Calculated properties

| crystal | space group | case | method | remark | result |
|---|---|---|---|---|---|
| YFe2Co9 intermetallic | #127 | - | r²SCAN | - | principal component of the electric field gradient at the yttrium site -2.79 ×10²¹ V/m²; asymmetry parameter η of the Y EFG tensor 0.00; principal component of the electric field gradient at the iron site 2.90 ×10²¹ V/m²; asymmetry parameter η of the Fe EFG tensor 0.47 |
| Sc5ZrZn4 | P4/mmm | (100) surface, ending in ZrZn4 over 5 Sc | r²SCAN | - | E_vac − E_F 3.94 eV |
| MgIn | I41/amd | - | r²SCAN | - | ⟨q_Bader⟩(Mg) 1.38 e; ⟨q_Bader⟩(In) -1.38 e |
| Ti3Mo2Al intermetallic | #123 | - | EAM (force field) | doubtful: it relaxed to a cell whose proportions differ from the given one's by over 8% | softest optical mode frequency at q = 0 (negative if unstable) 107.8 cm⁻¹ |
| orthorhombic LaTaO4 | - | point defect V_O, Wyckoff position 4a (0, 0.09, 0.58) | HSE06 | further charges may be stable; The perfect crystal gains by a distortion that a defect or a carrier set off in the larger supercell, so it is probably unstable at 0 K, and these numbers are for the undistorted form | (1+/2+) CTL above the VBM 4.09 eV; (1+/2+) CTL below the CBM 0.87 eV; (0/1+) CTL above the VBM 4.21 eV; (0/1+) CTL below the CBM 0.75 eV |
| TaNb2Ru intermetallic | #216 | - | r²SCAN | - | modulus of elasticity in shear 92.1 GPa; tensile modulus 243 GPa; Poisson's ratio ν 0.32; theoretical density 11.7 g/cm3; bulk modulus 225 GPa; elastic anisotropy index Aᵁ 0.36 |
| yttrium manganese fluoride (Y2MnF8) | #12 | - | r2SCAN+U shifted to the HSE06 gap | - | RI (long-wavelength limit) 1.57; high-frequency dielectric constant ε_∞ 2.48; refractive index at 589 nm 1.58; long-wavelength birefringence 0.034; optical anisotropy Δn (589 nm) 0.035; V-number 89 |
| strontium tin arsenide (Sr3Sn2As4) | #15 | - | r2SCAN+rVV10 | - | arsenic 4p band centre (filled states only, valence band top at zero) -1.91 eV |
| LaTiSbO6 | #149 | for T = 300 K | r²SCAN | - | median free path of the heat carriers 15 nm; κ-weighted median phonon speed 2.8 km/s; thermal-conductivity-weighted median phonon lifetime 6.0 ps |
| Ag2MgSnSe4 | I-4 | - | r2SCAN+rVV10 | - | selenium 4p band centre (filled states only, valence band top at zero) -2.69 eV |
| samarium rhodium germanide (SmRh6Ge4) | #187 | - | r²SCAN | - | average interband dielectric loss factor ε″ over the 800–2500 nm band 35 |
| zirconium vanadium titanium silicide (Zr2VTiSi4) | #6 | - | r²SCAN | - | enthalpy of formation -0.72 eV/atom |
| cesium copper mercury bromide (Cs2CuHgBr6) | #139 | - | r2SCAN+rVV10 | - | splitting between the top valence band and the next same-spin band 0.33 eV |
| zinc oxide (ZnO) | #186 | hole carriers | r2SCAN + SOC | The undoped crystal's own electrons and holes change the coefficient by 10 μV/K or more up to 10¹⁸ per cm³ at 900 K, and the second set's often at heavier doping and lower temperature too. Those values hang on the gap, and on giving electrons and holes the same relaxation time. r2SCAN usually makes a gap too narrow | maximum PF/τ at room temperature 11 ×10¹⁰ W/(m K² s); maximum PF/τ at 600 K 29 ×10¹⁰ W/(m K² s); maximum PF/τ at 900 K 47 ×10¹⁰ W/(m K² s) |
| NiZnSb | F-43m | (110) surface, ending in NiZnSb over NiZnSb | r²SCAN | - | surface energy γ 1.05 J/m² |
| Ag6Re2O8TeSe | #4 | - | HSEsol | - | mean atomic volume 19.5 Å³/atom |
| ZrTiOSe | #187 | - | LAK | - | enthalpy of formation -1.69 eV/atom |
| Ba6Sb2I3Br | C2/m | - | r2SCAN+rVV10 | - | per-atom electron population of the occupied Ba(5p) states 6.0; centroid of the occupied Ba 5p PDOS (E_F = 0) -14.90 eV; per-atom electron population of the occupied Sb(5s) states 1.8; centroid of the occupied Sb 5s PDOS (E_F = 0) -8.82 eV; per-atom electron population of the occupied Sb(5p) states 5.0; centroid of the occupied Sb 5p PDOS (E_F = 0) -2.03 eV |
| copper indium gallium telluride (Cu2InGaTe4) | #121 | - | HSEsol | - | mean atomic volume 28.0 Å³/atom |
| Er2Cu2O5 | Pna21 | (001) surface, ending in half a plane of O over Cu | r²SCAN | - | average surface energy of the two slab faces 1.14 J/m²; bulk CBM minus lowest unoccupied surface-state energy 0.85 eV; azimuthally averaged mean surface stress (tensile > 0) -0.7 N/m |
| CaGa4Al2 intermetallic | #63 | - | r²SCAN | - | principal component of the electric field gradient at the calcium site 0.35 ×10²¹ V/m²; asymmetry parameter η of the Ca EFG tensor 0.12; Ca quadrupolar coupling magnitude 0.344 MHz; Ca NQR frequency ν_NQR (highest line) 0.074 MHz; principal component of the electric field gradient at the aluminum site -2.67 ×10²¹ V/m²; asymmetry parameter η of the Al EFG tensor 0.74 |
| barium strontium sulfide (BaSr2S3) | #164 | - | r2SCAN+rVV10 | - | enthalpy of formation -2.46 eV/atom |
| cubic CsFeO2 | - | temperature: 300 | self-consistent phonons (a learned potential corrected by r2SCAN+U, on DFT's structure as the potential relaxed it when warm) | - | minimum static SCPH frequency in the superlattice at room temperature with an r2SCAN+U-corrected potential -63 cm⁻¹; static ω of the softest unit-cell-doubling mode (SCPH, T = 300 K, ML potential corrected to r2SCAN+U) -63 cm⁻¹; static frequency of the lowest Γ-point optical phonon at room temperature (SCPH, r2SCAN+U-corrected potential) -59 cm⁻¹; SCPH anharmonicity parameter σ at room temperature with an r2SCAN+U-corrected interatomic potential 0.42; degree of anharmonicity σ at room temperature excluding zero-point motion (SCPH, potential corrected to r2SCAN+U) 0.48 |
| ScSeCl | Pmmn | - | r2SCAN+D3(BJ) | - | softest optical mode frequency at q = 0 (negative if unstable) 87.90 cm⁻¹ |